| formula | space group | case | theory | result |
|---|---|---|---|---|
| orthorhombic Cu2GeHgS2Se2 | Fmm2, no. 42 | 300 K | DFT-r2SCAN | phonon frequency at which cumulative κ_lat reaches 50% of the total 25 cm^-1; phonon frequency at which cumulative κ_lat reaches 90% of the total 87 cm^-1 |
| PtIn8O8 | Fm-3m | at 300 K | DFT-r2SCAN | phonon frequency at which cumulative κ_lat reaches 50% of the total 44 cm^-1; phonon frequency at which cumulative κ_lat reaches 90% of the total 107 cm^-1 |
| tetragonal Ca2OSb2Sr2 | I4/mmm, no. 139 | 300 K | r2SCAN+rVV10 | phonon frequency at which cumulative κ_lat reaches 50% of the total 56 cm^-1; phonon frequency at which cumulative κ_lat reaches 90% of the total 182 cm^-1 |
| FeSi4P4 | P1 | at 600 K | DFT-r2SCAN | phonon frequency at which cumulative κ_lat reaches 50% of the total 110 cm^-1; phonon frequency at which cumulative κ_lat reaches 90% of the total 207 cm^-1 |
| cubic AlFeRhTi | F-43m, no. 216 | 300 K | DFT-r2SCAN | phonon frequency at which cumulative κ_lat reaches 50% of the total 134 cm^-1; phonon frequency at which cumulative κ_lat reaches 90% of the total 256 cm^-1 |
| monoclinic CaMnO12P4 | C2/c, no. 15 | 300 K | r2SCAN+U | phonon frequency at which cumulative κ_lat reaches 50% of the total 84 cm^-1 |
| monoclinic CaHfLa2O6 | P2_1/c, no. 14 | 300 K | DFT-r2SCAN | phonon frequency at which cumulative κ_lat reaches 50% of the total 46 cm^-1; phonon frequency at which cumulative κ_lat reaches 90% of the total 167 cm^-1 |
| antifluorite beryllium carbide | - | 600 K | DFT-r2SCAN | phonon frequency at which cumulative κ_lat reaches 50% of the total 413 cm^-1; phonon frequency at which cumulative κ_lat reaches 90% of the total 648 cm^-1 |
| rhombohedral Ca3O6Rh | R-3, no. 148 | 600 K | DFT-r2SCAN | phonon frequency at which cumulative κ_lat reaches 50% of the total 66 cm^-1; phonon frequency at which cumulative κ_lat reaches 90% of the total 169 cm^-1 |
| TmP5 | P21/m | at 300 K | DFT-r2SCAN | phonon frequency at which cumulative κ_lat reaches 50% of the total 51 cm^-1; phonon frequency at which cumulative κ_lat reaches 90% of the total 137 cm^-1 |
| rhombohedral BiO6RhSr3 | R-3c, no. 167 | 600 K | DFT-r2SCAN | phonon frequency at which cumulative κ_lat reaches 50% of the total 51 cm^-1; phonon frequency at which cumulative κ_lat reaches 90% of the total 205 cm^-1 |
| orthorhombic CaGe2O5 | - | 600 K | DFT-r2SCAN | phonon frequency at which cumulative κ_lat reaches 50% of the total 81 cm^-1; phonon frequency at which cumulative κ_lat reaches 90% of the total 237 cm^-1 |
| orthorhombic AlInO3 | Pnma, no. 62 | 600 K | DFT-r2SCAN | phonon frequency at which cumulative κ_lat reaches 50% of the total 79 cm^-1; phonon frequency at which cumulative κ_lat reaches 90% of the total 403 cm^-1 |
| monoclinic TaOBr3 (tantalum(V) oxybromide) | C2/m, no. 12 | 600 K | r2SCAN+rVV10 | phonon frequency at which cumulative κ_lat reaches 50% of the total 114 cm^-1; phonon frequency at which cumulative κ_lat reaches 90% of the total 710 cm^-1 |
| scheelite-type europium vanadate | - | 300 K | DFT-r2SCAN | phonon frequency at which cumulative κ_lat reaches 50% of the total 62 cm^-1; phonon frequency at which cumulative κ_lat reaches 90% of the total 208 cm^-1 |
| AlOCl | Pca21 | at 300 K | r2SCAN+rVV10 | phonon frequency at which cumulative κ_lat reaches 50% of the total 260 cm^-1; phonon frequency at which cumulative κ_lat reaches 90% of the total 415 cm^-1 |